Simulation summary

Crystal, Space group, Method, Result
ZrGe2SiO8, P2/m, SevenNet-l3i5 (machine-learned potential), volume of the conventional unit cell (Z = 1) 121.3 Å³; volume per atom 10.11 Å³
α-Ga2O3, "R-3c, No. 167", TM, volume of the conventional unit cell (hexagonal axes) 295.2 Å³; number of formula units Z 6; volume per atom 9.840 Å³
Al1 Au2 Y1, "R-3m, No. 166", r2SCAN, volume of the conventional unit cell (hexagonal axes) 242.9 Å³; number of atoms in the cell 12; volume per atom 20.24 Å³
Au1 Ba1 H3, "R3m, No. 160", HSE12s, volume of the conventional unit cell (hexagonal axes) 245.4 Å³; number of atoms in the cell 15
Ge1 O6 Si1 Zr1, "P2, No. 3", PBEsol, volume of the conventional unit cell 164.2 Å³; number of formula units Z 1
Ge2Si3C2, R3m, GFN1-xTB (tight binding), volume of the conventional unit cell (hexagonal axes) 689.9 Å³; number of atoms in the cell 42
cubic Laves phase SrRh2, -, PET-OMat-S (machine-learned potential), volume of the conventional unit cell 467.6 Å³; number of formula units Z 8
Al1 O3 Pb1, "Pm-3m, No. 221", r2SCAN, volume of the conventional unit cell (Z = 1) 53.63 Å³; volume per atom 10.73 Å³
Cu6 Sn1 Zn1, "P-1, No. 2", r2SCAN, volume of the conventional unit cell 1154 Å³; number of formula units Z 10
CsCl-type YCd, -, SevenNet-l3i5 (machine-learned potential), volume of the conventional unit cell 53.10 Å³; number of atoms in the cell 2; volume per atom 26.55 Å³
Sc2 Ta1 Zn6, "P6/mmm, No. 191", MACE-MPA-0 (machine-learned potential), volume of the conventional unit cell 146.4 Å³; number of atoms in the cell 9
Eu7F12Cl2, P-6, PBE+U, volume of the conventional unit cell (21 atoms) 355.1 Å³; volume per atom 16.91 Å³
C2 Cr1 In2 V3, "P3m1, No. 156", r2SCAN, volume of the conventional unit cell 107.3 Å³; number of atoms in the cell 8; volume per atom 13.41 Å³
Nb2 O4 Ti1, "Pm, No. 6", r²SCAN+U, volume of the conventional unit cell (35 atoms) 417.2 Å³; volume per atom 11.92 Å³
Ca3Mo2O7, Cmc21, r2SCAN, volume of the conventional unit cell (48 atoms) 603.8 Å³
La2 O4 Pd1, "P4/ncc, No. 130", r2SCAN, volume of the conventional unit cell (28 atoms) 450.8 Å³; volume per atom 16.10 Å³
ScCo2, Fd-3m, r2SCAN, volume of the conventional unit cell 328.1 Å³; number of formula units Z 8
Ag1 Cu1 V10, "C2/m, No. 12", r2SCAN, volume of the conventional unit cell 322.2 Å³; number of atoms in the cell 24; volume per atom 13.42 Å³
Pb4SeTe3, P4/mmm, HISS, volume of the conventional unit cell (8 atoms) 264.7 Å³; volume per atom 33.09 Å³
C1 Ge1 Si1, "P-3m1, No. 164", PET-OMat-S (machine-learned potential), volume of the conventional unit cell 89.48 Å³; number of formula units Z 2
Ag2 Sr1 Zn1, "R3m, No. 160", MACE-MPA-0 (machine-learned potential), "volume of the conventional unit cell (hexagonal axes, Z = 3) 300.3 Å³; volume per atom 25.02 Å³"
NaHgMnCl6, C2/c, r²SCAN+U+rVV10, volume of the conventional unit cell 875.9 Å³; number of atoms in the cell 36; volume per atom 24.33 Å³
Ag2 Ca1 Se2, "I4/mmm, No. 139", HSE06, volume of the conventional unit cell (10 atoms) 225.2 Å³; volume per atom 22.52 Å³
C1 N2 Si3 W6, "P2, No. 3", HSE06, volume of the conventional unit cell (Z = 1) 153.6 Å³; volume per atom 12.80 Å³